As measured, WSi2 (I4/mmm) has a work function of 4.7 eV (approximate mid-value of reported values). At the DFT-r2SCAN level, tetragonal tungsten silicide(101) surface (outermost layer Si, subsurface W) shows an electron work function of 5.12 eV.
According to DFT-r2SCAN, L21 Ru2VGa(111) surface (outermost layer half a layer of Ru, subsurface Ga) has an electron work function of 4.60 eV.
According to DFT-r2SCAN, a (100) slab of niobium nickel silicide NbNiSi (space group P4/nmm) (t_film = 3.5 Å) has an electron work function of 4.27 eV.
At the DFT-PBEsol level, a (110) slab of Zr-Nb-Ru compound ZrNbRu2 (space group Fm-3m) (t_film = 4.5 Å) shows an electron work function of 4.12 eV.
At the DFT-r2SCAN level, a (10-11) slab of Y-Nb-Sn compound YNb6Sn6 (space group P6/mmm) (outermost layer 2 Sn, subsurface 3 Nb) shows an electron work function of 4.33 eV.
According to DFT (LDA), a (100) slab of niobium nickel silicide NbNi2Si2 (space group I4/mmm) (t_film = 7.2 Å) has an electron work function of 5.06 eV.
According to DFT-PBEsol, a (10-10) slab of Au-Cu-Sn compound AuCu3Sn4 (space group P-3m1) (t_film = 10.8 Å) has an electron work function of 4.39 eV.
At the DFT-HSE06 level, substitutional As on the S site (As_S) in a sheet of zirconium disulphide (substitution level 1/24) (remark: doubtful: the cell isn't fully relaxed) shows an electron work function of 6.33 eV.
At the DFT-r2SCAN level, a (5-4-13) slab of Fe-Ga compound Fe8Ga (space group R-3) shows an electron work function of 4.07 eV.
At the HSE06+D3(BJ) level, a two-dimensional crystal of Sc2PTe2 (space group R-3m) (3L) (remark: doubtful) shows an electron work function of 5.77 eV.
When Eu (bcc, Im-3m) is measured, the work function is 2.5 eV. At the r2SCAN+rVV10 level, the (100) surface of Eu (space group Cmme) shows an electron work function of 2.55 eV.
According to DFT-r2SCAN, a (0001) slab of hafnium tantalum carbide Hf4TaC5 (space group R-3m) (outermost layer half a layer of Hf, subsurface C, Hf, C, Hf, C and Hf) has an electron work function of 2.97 eV.
According to HSE12s, a (100) slab of Sr-Zn-In-Ga compound SrZn2InGa (space group I4mm) (t_film = 4.4 Å) has an electron work function of 3.42 eV.
According to DFT-PBEsol, a (110) slab of titanium niobium nitride Ti2NbN4 (space group Cmmm) has an electron work function of 1.92 eV.
At the rVV10 level, a (100) slab of uranium iridium silicide UIr2Si2 (space group P4/nmm) (t_film = 6.1 Å) (remark: not the ground state) shows an electron work function of 4.45 eV.
At the DFT-r2SCAN level, a (0001) slab of Rb-Au compound RbAu5 (space group P6/mmm) (outermost layer half a layer of RbAu2, subsurface 3 Au) shows an electron work function of 3.53 eV.